Simulation summary

Within r2SCAN, orthorhombic In2NiSc (No. 63) is found to have a C11 of 141 GPa, a C12 of 57.1 GPa, a C13 of 98.1 GPa, a C22 of 160 GPa, a C23 of 67.5 GPa and a C33 of 131 GPa. Within r2SCAN, rhombohedral Rh9LaSr2 (No. 166) is found to have a C11 of 202 GPa, a C12 of 111 GPa, a C13 of 92.3 GPa, a C33 of 241 GPa, a C44 of 41.7 GPa and a C14 of 15.4 GPa. BaCrSbO6 (P312) was studied in r2SCAN+U, where its C11 equals 217 GPa, its C12 equals 116 GPa, its C13 equals 48.3 GPa, its C33 equals 102 GPa, its C44 equals 30.7 GPa and its C15 equals 18.6 GPa. monoclinic NiY4Se2S (No. 10) was studied in r2SCAN, where its C11 equals 127 GPa, its C12 equals 45.0 GPa, its C13 equals 47.9 GPa, its C22 equals 136 GPa, its C23 equals 51.4 GPa and its C33 equals 128 GPa. Within r2SCAN+rVV10, cubic YLa6Se8 (No. 225) is found to have a C11 of 158 GPa, a C12 of 18.8 GPa and a C44 of 20.0 GPa. K2TlGdI6 (C2) was studied in r2SCAN+rVV10, where its C44 equals 2.7 GPa, its C55 equals 6.0 GPa, its C66 equals 2.3 GPa, its C15 equals -3.7 GPa, its C25 equals 3.2 GPa and its C35 equals -0.4 GPa. Within r2SCAN, rhombohedral CrScS3 (No. 148) is found to have a C11 of 151 GPa, a C12 of 64.9 GPa, a C13 of 66.3 GPa, a C33 of 145 GPa, a C44 of 61.4 GPa and a C14 of -7.4 GPa. Within r2SCAN, monoclinic Au4La3Ba (No. 6) is found to have a C46 of 1.6 GPa. monoclinic MgBiBaF7 (No. 14) was studied in r2SCAN, where its C11 equals 65.5 GPa, its C12 equals 48.8 GPa, its C13 equals 30.1 GPa, its C22 equals 93.5 GPa, its C23 equals 31.1 GPa and its C33 equals 89.0 GPa. Ba2Sr3CaS6 (C2/m) was studied in r2SCAN+rVV10, where its C44 equals 40.9 GPa, its C55 equals 41.5 GPa, its C66 equals 32.5 GPa, its C15 equals -12.5 GPa, its C25 equals 11.8 GPa and its C35 equals -0.4 GPa. Within r2SCAN, orthorhombic IrMg2Sr (No. 63) is found to have a C44 of 20.9 GPa, a C55 of 43.8 GPa and a C66 of 28.2 GPa. monoclinic AlPSe (No. 12) was studied in r2SCAN+rVV10, where its C46 equals -7.0 GPa. monoclinic Bi2La4PN2 (No. 12) was studied in r2SCAN+rVV10, where its C44 equals 29.8 GPa, its C55 equals 10.4 GPa, its C66 equals 35.1 GPa, its C15 equals 10.2 GPa, its C25 equals 1.9 GPa and its C35 equals 2.6 GPa. Within r2SCAN+rVV10, monoclinic PrKGeSe4 (No. 4) is found to have a C11 of 59.9 GPa, a C12 of 14.5 GPa, a C13 of 12.5 GPa, a C22 of 54.7 GPa, a C23 of 10.3 GPa and a C33 of 35.7 GPa. Within r2SCAN, ScAu4 (I4/m) is found to have a C16 of -5.5 GPa. Within r2SCAN, triclinic Zn2Fe3 (No. 2) is found to have a C24 of 26.8 GPa, a C25 of -9.3 GPa, a C26 of 48.9 GPa, a C34 of -38.6 GPa, a C35 of -31.4 GPa and a C36 of -14.3 GPa. Within r2SCAN+rVV10, orthorhombic GeVTe4 (No. 36) is found to have a C11 of 91.4 GPa, a C12 of 15.5 GPa, a C13 of 13.8 GPa, a C22 of 27.8 GPa, a C23 of 15.4 GPa and a C33 of 81.5 GPa. Within r2SCAN, orthorhombic AlV4C2 (No. 63) is found to have a C44 of 90.9 GPa, a C55 of 161 GPa and a C66 of 191 GPa. Within r2SCAN+rVV10, C6H12Cl2MnN4O2 (P21/c) is found to have a C44 of 3.0 GPa, a C55 of 6.3 GPa, a C66 of 8.0 GPa, a C15 of 3.2 GPa, a C25 of -0.5 GPa and a C35 of 0.4 GPa. Within r2SCAN, trigonal Ir2YO6 (No. 162) is found to have a C11 of 268 GPa, a C12 of 173 GPa, a C13 of 130 GPa, a C33 of 167 GPa, a C44 of 79.5 GPa and a C15 of 7.1 GPa. Within r2SCAN+rVV10, tetragonal GaY5Te4 (No. 87) is found to have a C11 of 134 GPa, a C12 of 34.0 GPa, a C13 of 17.8 GPa, a C33 of 169 GPa, a C44 of 25.2 GPa and a C66 of 36.8 GPa. Within r2SCAN+U, rhombohedral Mn2La3Sb3O14 (No. 166) is found to have a C11 of 270 GPa, a C12 of 103 GPa, a C13 of 111 GPa, a C33 of 273 GPa, a C44 of 84.1 GPa and a C14 of 8.0 GPa. Within r2SCAN, tetragonal TiSc4N5 (No. 139) is found to have a C11 of 462 GPa, a C12 of 101 GPa, a C13 of 112 GPa, a C33 of 454 GPa, a C44 of 184 GPa and a C66 of 169 GPa. triclinic C32H28N4NiO8 (No. 2) was studied in r2SCAN+rVV10, where its C45 equals 3.3 GPa, its C46 equals -3.4 GPa and its C56 equals -4.7 GPa.